Simulation summary

| crystal | space group | case | method | remark | result | experiment |
|---|---|---|---|---|---|---|
| La2Co3AgSi4 | C222 | - | SevenNet-0 (machine-learned potential) | - | bulk modulus B 113 GPa | - |
| cubic Cs3Sb | Fm-3m | - | HSE06 | - | ε_∞ 6.45; refractive index n 2.54; optical birefringence 0.000; below-gap reflectance 0.189; electronic polarizability 28.9 Å³ per formula unit | Cs3Sb (phase not stated): refractive index 0.378 (at 206 nm) |
| Cm2O3 | P-3m1 | - | r2SCAN | - | ΔE_f -3.5 eV/atom | - |
| CaVF7 | P21/m | - | r2SCAN | - | C46 -4.5 GPa | - |
| MgBi2O4 | C2/m | at 6 gigapascals | HSE06 | - | a-axis lattice constant 10.73 Å; unit-cell edge length b 3.227 Å; c lattice constant 6.332 Å; ρ 9.022 g/cm3; average nearest-neighbor distance 2.122 Å; minimum first-shell coordination distance d_min of O 2.022 Å | - |
| Cu3Ag | Pmmm | - | r2SCAN | - | C44 82.5 GPa; C55 40.2 GPa; C66 79.1 GPa | - |
| In2Al3As3Sb2 | Imm2 | - | PET-OMat-S (machine-learned potential) | - | min. optical phonon freq. at Γ (imag. as negative) 36.58 cm-1; lattice thermal conductivity at 300 K, averaged over x, y and z 9.267 W/(m·K); average lattice thermal conductivity of the isotopically pure crystal at 300 K 9.318 W/(m·K) | - |
| Zn4GeAs2S3 | I-4m2 | - | r2SCAN | - | ΔE_f -0.7 eV/atom | - |
| ordered Mg0.2Hg0.8S(10-10) surface | P3m1 | outermost layer Mg2Hg3S5, subsurface Hg5S5, from the bulk band edges | HSE06 | - | surface electron affinity χ 5.3 eV | - |
| ZrGe0.35Si0.65O4 | I4_1/a | randomly substituted solid solution | HSE06 | - | calculated band gap including spin-orbit coupling 5.96 eV | - |
| Sc12Ni6Pd | Im-3 | - | r2SCAN | - | electric field gradient (EFG) V_zz at scandium nuclei -1.47 ×10²¹ V/m²; η_Q(Sc) 0.62; modulus of the scandium nuclear quadrupole coupling e²Qq/h 7.84 MHz; max. NQR freq. (Sc) 1.61 MHz; electric field gradient (EFG) V_zz at nickel nuclei -6.88 ×10²¹ V/m²; η_Q(Ni) 0.88 | - |
| ML HfSe2 supported on TaC(100) | - | - | r2SCAN+rVV10 | - | unrelaxed interfacial cleavage energy 0.960 J m⁻²; interlayer distance 2.84 Å; contact work function 3.68 eV; E_vac(with sheet) − E_vac(without sheet) 1.13 eV | - |
| Cu2GeSe3 | P31m | v_Se^0 (next to 2 Cu and 2 Ge), calculated in a cell of 36 atoms | r2SCAN-L | - | DOS near E_F (about ±0.4 eV) 0.370 states/eV per atom | - |
| Ag2Cu2O3 | I4_1/amd | - | r2SCAN | without LO-TO splitting | maximum zone-center phonon frequency (no LO-TO splitting) 641 cm-1 | - |
| MgAg7Zn5 | Imm2 | - | r2SCAN | - | lightness (L*) 91; redness (a*) 0.00; CIE b* 0.00; metric chroma C*_ab 0.00 | - |
| Rb2SrCdAs2 | P-4m2 | Sr_Rb^0, calculated in a cell of 24 atoms | MS1 | - | calculated width of the largest electronic gap close to E_F 0.537 eV; calculated HOMO-LUMO gap 0.000 eV | - |
| Y3IrSn | Cmcm | - | r2SCAN | - | worst-axis ρ_0λ 26.4 ×10⁻¹⁶ Ω m² | - |
| KH4F5 | I41/a | - | r2SCAN | - | electron density-of-states effective mass 0.64 m₀; effective DOS N_c (T = 300 K) 1.3e+19 per cm³; energy separation to the next conduction band 2.84 eV; m_h 31 m₀; m_h* (DOS) 31 m₀; effective density of states in the valence band at 300 K 4.4e+21 per cm³ | - |
| BaIn4Te7 | Pmn21 | (001) surface | r2SCAN | - | surface formation energy 0.3 J m⁻² | - |
| Rb2La2TiS6 | C2/m | - | r2SCAN+rVV10 | - | V/N 30 A^3/atom | - |
| Au2Sn2O3 | P2_1/c | - | r2SCAN+rVV10 | - | ρ 10.75 g/cm3; decomposition energy (negative if stable) 80 meV atom⁻¹; E_coh per atom 4.50 eV/atom; density of states at the Fermi level 0.17 per eV per atom | - |
| NbCo2 | P6_3/mmc | - | r2SCAN-L | - | total magnetic moment per atom 0.5 μB/atom | - |
| KBeScF6 | P2_1/m | - | r2SCAN | - | m_h at 16° to [001] 7.0 m₀; effective mass of holes in the b direction 9.8 m₀; hole effective mass at 16° from the a* axis 16 m₀ | - |
| Mg4RhPd | P4/mmm | - | r2SCAN | - | number of 4d electrons per rhodium atom in filled states 8.9; Rh 4d-band center vs. E_F (occupied states) -2.10 eV; number of 4d electrons per palladium atom in filled states 9.7; Pd 4d-band center vs. E_F (occupied states) -3.25 eV | - |